When Pd2Pb (space group P63/mmc) is calculated with PET-MAD-S 1.6 (machine-learned potential), the unit cell volume (24 atoms) is 455.5 Å³.
When RuGe2 (space group I4/mcm) is calculated with r2SCAN-L, the unit cell volume (12 atoms) is 189.4 Å³.